Crystal	Symmetry	Functional	Result
B2 CoGa	Pm-3m	r2SCAN+rVV10	unit cell volume 22.79 Å³; number of atoms in the cell 2
Mg4Au2Sn	R-3m	DFT (r2SCAN)	cell volume (hexagonal axes, 21 atoms) 438.5 Å³
Ti3NbRu	R3m	hybrid DFT (HSE06)	volume of the unit cell (hexagonal axes) 240.9 Å³; number of formula units Z 3
Mg3ZnAl3	P63/m	DFT (r2SCAN)	volume of the unit cell 253.4 Å³; number of formula units Z 2
RhAg8Ge8Si7P24	Cm	DFT (r2SCAN)	volume of the unit cell 1925 Å³; number of formula units Z 2
Y3PtAl3Sn2	P-62m	MACE-MPA-0 (machine-learned potential)	unit cell volume 200.5 Å³; number of formula units Z 1
full-Heusler Co2FeAl	-	EAM (force field)	cell volume 194.5 Å³; number of formula units Z 4
ScHfIrCo	F-43m	DFT (LDA)	volume of the unit cell (16 atoms) 246.8 Å³
LaCo2Ga5	Immm	SevenNet-l3i5 (machine-learned potential)	volume of the unit cell 273.2 Å³; number of formula units Z 2
RbLi2InBr5Cl	P1	DFT-PBEsol	conventional cell volume (Z = 1) 311.7 Å³
PdAuIn2	Fm-3m	DFT (r2SCAN)	cell volume V (Z = 4) 298.4 Å³
Sr6CaZr(BO3)6	R-3	DFT (r2SCAN)	volume of the unit cell (hexagonal axes) 1225 Å³; number of formula units Z 3